{"formula": "La3MgO", "sg": "Pm-3m", "xc": "DFT-r2SCAN", "total magnetic moment [μB/formula unit]": 0.00}
{"formula": "NaLiZr2S5", "sg": "C2/m", "xc": "r2SCAN+rVV10", "total magnetic moment [μB/formula unit]": 0.00}